At the r2SCAN meta-GGA level, Ba₅PtAu₂O (space group Cmc2₁) shows a computed band gap including spin-orbit coupling of 0.00 eV.

According to r2SCAN meta-GGA, BeP2N4 (space group I-42d) has a ρ of 3.54 g/cm3, an E_hull (compound itself excluded from the hull) of 130 meV/atom and a cohesion energy of 4.97 eV/atom.